Simulation summary

With HSE, we obtain for ZrFe$_4$Pd (F$\bar{4}$3m, cubic) a unit-cell volume (Z = 4) of 347.4 Å³.
With GGA-PBE, we obtain for LaGa2 (P6/mmm) a volume of the unit cell (Z = 1) of 72.78 Å³.
With r²SCANh, we obtain for barium tetratitanate (BaTi$_4$O$_9$) (Pmmn, orthorhombic) a volume of the unit cell (28 atoms) of 346.1 Å³.
With r²SCAN+rVV10, we obtain for rubidium lead trichloride (RbPbCl$_3$) (Cmcm, orthorhombic) a unit-cell volume (20 atoms) of 620.4 Å³ and a volume per atom of 31.02 Å³.
Calculations on ordered Si$_2$Se$_{0.75}$S$_{0.25}$ (Cm, monoclinic) with r²SCAN+rVV10 yield a conventional cell volume of 538.3 Å³ and a number of atoms in the cell of 24.
Calculations on Li$_2$Be$_2$PAs (P4mm, tetragonal) with HSEsol yield a unit cell volume of 80.22 Å³ and a number of atoms in the cell of 6.
With GGA-PBEsol, we obtain for Ba$_3$AsPO$_2$Se$_6$ (P3m1, trigonal) a cell volume V of 354.7 Å³ and a number of formula units Z of 1.
With HSE06+D3, we obtain for carbon dioxide (CO$_2$) (P4$_2$/mnm, tetragonal) (remark: doubtful: two programs disagree under rVV10) a unit cell volume (Z = 2) of 90.62 Å³.
Calculations on RaCd2Bi2 (P-3m1) with SCAN yield a unit-cell volume of 177.1 Å³, a number of formula units Z of 1 and a volume per atom of 35.42 Å³.
Calculations on layered perovskite Sr$_2$VO$_4$ with SevenNet-l3i5 (machine-learned potential) yield a cell volume V (14 atoms) of 195.6 Å³.
Calculations on In4GaAs2Sb3 (Imm2) with r²SCAN yield a conventional cell volume of 624.3 Å³ and a number of atoms in the cell of 20.
With r²SCAN, we obtain for ScHfN$_2$ (Pmmn, orthorhombic) a cell volume of 91.52 Å³ and a number of formula units Z of 2.
Calculations on GaAl$_2$P$_3$ (P3m1, trigonal) with SevenNet-l3i5 (machine-learned potential) yield a volume of the conventional unit cell of 124.6 Å³ and a number of formula units Z of 1.
Calculations on Ca$_2$Cd$_3$Se$_5$ (I$\bar{4}$m2, tetragonal) with r²SCAN+rVV10 yield a cell volume V of 617.2 Å³ and a number of atoms in the cell of 20.
Calculations on LaCoInO5 (Pbam) with r²SCAN+U yield a cell volume V (32 atoms) of 415.7 Å³ and a volume per atom of 12.99 Å³.
With GGA-PBEsol, we obtain for GaB$_2$N$_3$ (Imm2, orthorhombic) a unit cell volume of 88.86 Å³, a number of formula units Z of 2 and a volume per atom of 7.405 Å³.
Calculations on Pb$_2$CdSe$_2$Te (P3m1, trigonal) with CAM-B3LYP yield a cell volume of 177.2 Å³ and a number of atoms in the cell of 6.
With HSEsol, we obtain for AgCdAlTe$_3$ (C222$_1$, orthorhombic) a unit cell volume of 746.2 Å³, a number of formula units Z of 4 and a volume per atom of 31.09 Å³.
With SevenNet-l3i5 (machine-learned potential), we obtain for Sr$_4$Sb$_2$Se (I4/mmm, tetragonal) a unit cell volume (14 atoms) of 543.0 Å³.
With PET-OMAD-S (machine-learned potential), we obtain for Ga2NAs (P-4m2) a unit cell volume (4 atoms) of 65.66 Å³.
Calculations on ordered Hf$_{0.25}$Ti$_{0.75}$Si (Pmmm, orthorhombic) with PET-OMat-S (machine-learned potential) yield a cell volume V (8 atoms) of 123.3 Å³.
Calculations on AlInGaAsP$_2$ (C222$_1$, orthorhombic) with SOGGA yield a volume of the conventional unit cell (Z = 4) of 538.5 Å³.
With r²SCAN+rVV10, we obtain for GeNbSe (C2/m, monoclinic) a volume of the conventional unit cell (Z = 4) of 222.0 Å³.
Calculations on BaSrZn$_2$O$_2$S$_2$ (P3m1, trigonal) with r²SCAN+D3(BJ) yield a volume of the unit cell of 159.9 Å³ and a number of formula units Z of 1.
Calculations on In2SiS (R-3m) with r²SCAN-L yield a cell volume V (hexagonal axes, Z = 3) of 264.1 Å³.
With LDA, we obtain for zinc titanium nitride (ZnTiN$_2$) (I4$_1$/amd, tetragonal) a unit cell volume of 150.9 Å³ and a number of atoms in the cell of 16.
Calculations on ordered Mg$_{0.75}$Cd$_{0.25}$Te (P$\bar{4}$3m, cubic) with PET-MAD-S 1.6 (machine-learned potential) yield a unit-cell volume of 272.5 Å³ and a number of atoms in the cell of 8.
With SCAN+rVV10, we obtain for MnSnGe (I4mm, tetragonal) a volume of the unit cell of 110.7 Å³ and a number of formula units Z of 2.
With r²SCAN, we obtain for Li$_2$Mg$_2$InGaO$_6$ (C2, monoclinic) a unit cell volume (24 atoms) of 228.4 Å³.
With GGA-PBEsol, we obtain for YNi$_2$CuBe$_2$ (Cmmm, orthorhombic) a cell volume of 147.6 Å³ and a number of formula units Z of 2.
Calculations on AgIn2BiSe2 (I-4m2) with HSE yield a unit cell volume (12 atoms) of 378.1 Å³.
With r²SCAN, we obtain for Mg$_3$PN (P4/mbm, tetragonal) a conventional cell volume of 143.6 Å³, a number of formula units Z of 2 and a volume per atom of 14.36 Å³.